Calculated properties

r2SCAN+rVV10 run on AlSnSe [R-3m] finished: layer thickness d (between outermost atomic centres) = 8.48 angstrom, strain ε of the layer when freed from the bulk = 0.0 %, repeat distance per layer in the bulk = 11.72 angstrom, minimum interatomic separation between neighbouring layers = 4.01 angstrom
r2SCAN+rVV10 run on UHTeBr [R3m, No. 160] finished: layer thickness d (between outermost atomic centres) = 4.03 angstrom, strain ε of the layer when freed from the bulk = 0.0 %, repeat distance per layer in the bulk = 7.30 angstrom, minimum interatomic separation between neighbouring layers = 3.99 angstrom
r2SCAN+rVV10 run on Ba2Ir2GeSi [P4mm] finished: layer thickness d (between outermost atomic centres) = 5.61 angstrom, strain ε of the layer when freed from the bulk = 0.0 %, repeat distance per layer in the bulk = 9.73 angstrom, minimum interatomic separation between neighbouring layers = 4.97 angstrom
r2SCAN+rVV10 run on La2CoC [Immm] finished: layer thickness d (between outermost atomic centres) = 3.50 angstrom, repeat distance per layer in the bulk = 7.12 angstrom, minimum interatomic separation between neighbouring layers = 4.43 angstrom
r2SCAN+rVV10 run on niobium oxide dibromide [C2, No. 5] finished: layer thickness d (between outermost atomic centres) = 4.21 angstrom, repeat distance per layer in the bulk = 6.72 angstrom, minimum interatomic separation between neighbouring layers = 3.70 angstrom
r2SCAN+rVV10 run on SrAgTeI [R3̄m, No. 166] finished: layer thickness d (between outermost atomic centres) = 11.35 angstrom, strain ε of the layer when freed from the bulk = 0.0 %, repeat distance per layer in the bulk = 14.68 angstrom, minimum interatomic separation between neighbouring layers = 4.31 angstrom